DFT results

AgAuCd2Ga2Te6 in P1, triclinic by r2SCAN => formation energy -0.37 eV per atom
Ta2NbTe2S4 in P3m1, trigonal by r²SCAN+rVV10 => formation energy -0.93 eV per atom
BiGaO2S in P4mm, tetragonal, free holes by HSE06 + spin-orbit coupling => highest power factor over relaxation time (300 K) 39 ×10¹⁰ W/(m K² s), highest power factor over relaxation time (600 K) 93 ×10¹⁰ W/(m K² s), highest power factor over relaxation time (900 K) 130 ×10¹⁰ W/(m K² s)
BaNiRhAs2 in I-4m2, tetragonal by r2SCAN => quadrupole coupling size (Ni) 6.42 MHz, highest NQR line (Ni) 3.21 MHz, field gradient Vzz (Rh) 2.10 ×10²¹ V/m², field gradient's asymmetry (Rh) 0.00, field gradient Vzz (As) 1.01 ×10²¹ V/m², field gradient's asymmetry (As) 0.33
β-SrSi2(112) surface by BEEF-vdW, on RPBE's structures => adsorption energy of H by BEEF-vdW -0.33 eV, adsorption energy of CO by BEEF-vdW -0.43 eV, adsorption energy of H less that of CO by BEEF-vdW 0.10 eV
Zn4MnO5 in I-4, temperature: 300 by Boltzmann equation in r²SCAN+U (remark: without scattering by spins) => mean lattice thermal conductivity in r2SCAN+U at 300 K 37.3 W/(m K), lattice thermal conductivity in its worst direction at 300 K by the Boltzmann equation in r2SCAN+U 37.06 W/(m K), ratio of the best direction's lattice thermal conductivity to the worst's at 300 K by the Boltzmann equation in r2SCAN+U 1.02
Cd2BeO3 in Cmc21, (100) surface, ending in O over Cd, from the bulk band edges by r2SCAN => surface ionization energy 5.74 eV
SrScSb in P4/nmm, tetragonal by r²SCAN+rVV10 => magnetic moment 0.58 μB per atom
MnSn2TaO8 in Immm by HSE12 => largest spin moment on one atom 3.555 μB
Cs4Y3UTe8 in R-3m by r²SCAN+rVV10 => volume 39.5 Å³ per atom
Dy2O2(SO4) in C2/c, monoclinic by GW (G0W0@r²SCAN) (remark: 4f levels left out) => computed least direct gap 8.28 eV, quasiparticle weight at valence top 0.79, quasiparticle weight at conduction bottom 0.85
Mg2Pd2In in Fdd2, orthorhombic by r2SCAN => permittivity at 633 nm (ε1) -15, permittivity at 633 nm (ε2) 21